Task: estimate the SG4 result for Lu (P63/mmc).
Answer: volume of the unit cell 56.19 Å³ and number of atoms in the cell 2

Task: estimate the vdW-DF-C09 result for I2InNbP2 (P2/m, #10).
Answer: volume of the unit cell (6 atoms) 158.0 Å³ and volume per atom 26.34 Å³

Q: What does r2SCAN meta-GGA give for Cd3SeS2 (Cmc21)?
A: The volume of the unit cell (24 atoms) is 636.0 Å³.

Q: What does r2SCAN meta-GGA give for GeSi (Cm, #8)?
A: The volume of the unit cell is 256.9 Å³, the number of formula units Z is 6 and the volume per atom is 21.40 Å³.

Task: estimate the DFT (PBE) result for CrF12K4Pt (R-3m, #166).
Answer: volume of the unit cell (hexagonal axes) 902.2 Å³ and number of formula units Z 3

Task: estimate the r2SCAN meta-GGA result for C6Cs2FeN6Zn (Fm-3m, #225).
Answer: volume of the unit cell 1108 Å³ and number of formula units Z 4

Task: estimate the DFT (PBE) result for HfSi8TiV2 (Cm, #8).
Answer: volume of the unit cell (24 atoms) 341.9 Å³

Q: What does SevenNet-0 (machine-learned potential) give for AgCo2Cu4Ru (R-3m, #166)?
A: The volume of the unit cell (hexagonal axes) is 307.8 Å³ and the number of formula units Z is 3.

Task: estimate the PET-OMat-S (machine-learned potential) result for Zr2CSb (R-3m).
Answer: volume of the unit cell (hexagonal axes) 219.1 Å³ and number of formula units Z 3

Task: estimate the r2SCAN meta-GGA result for PdSnTh (Pnma, #62).
Answer: volume of the unit cell (Z = 4) 284.8 Å³

Task: estimate the DFT (PBEsol) result for Ca6OS7V (I4mm, #107).
Answer: volume of the unit cell 671.2 Å³, number of atoms in the cell 30 and volume per atom 22.37 Å³

Q: What does DFT (PBE) give for Cd2Mg2O5SZn2 (Cm, #8)?
A: The volume of the unit cell is 362.6 Å³ and the number of formula units Z is 2.

Q: What does r²SCAN+rVV10 give for CsPaSe3 (Pm-3m, #221)?
A: The volume of the unit cell is 165.9 Å³ and the number of atoms in the cell is 5.

Task: estimate the rMS-RPBEl result for yavapaiite-type BaO8P2Zr.
Answer: volume of the unit cell 379.3 Å³ and number of atoms in the cell 24

Task: estimate the GFN1-xTB (tight binding) result for face-centered cubic Pt.
Answer: volume of the unit cell (4 atoms) 69.09 Å³

Task: estimate the RPBE result for CsCl-type GaNi.
Answer: volume of the unit cell 25.62 Å³ and number of atoms in the cell 2

Task: estimate the r2SCAN meta-GGA result for C3Cr2Yb2 (C2/m, #12).
Answer: volume of the unit cell 186.6 Å³ and number of atoms in the cell 14

Q: What does DFT (PBE) give for Ca2F6Pb (P-3m1, #164)?
A: The volume of the unit cell (Z = 1) is 137.5 Å³.

Task: estimate the rev-vdW-DF2 result for ellisite (Tl3AsS3) (R3m).
Answer: volume of the unit cell (hexagonal axes) 565.7 Å³ and number of formula units Z 3

Q: What does DFT (PBE) give for Co7Mn (Cmm2, #35)?
A: The volume of the unit cell (Z = 2) is 176.9 Å³.

Q: What does DFT (PBE) give for CoMo4Ni (R-3m, #166)?
A: The volume of the unit cell (hexagonal axes) is 280.2 Å³ and the number of atoms in the cell is 18.

Task: estimate the r²SCAN+rVV10 result for Be2MgTe5Zn2 (Pc, #7).
Answer: volume of the unit cell (Z = 4) 1064 Å³

Task: estimate the DFT-LDA result for Ga5NPAs3 (Cm).
Answer: volume of the unit cell 381.2 Å³, number of formula units Z 2 and volume per atom 19.06 Å³

Task: estimate the r²SCAN+rVV10 result for BaCa2PbI8 (P2/m).
Answer: volume of the unit cell (Z = 1) 530.2 Å³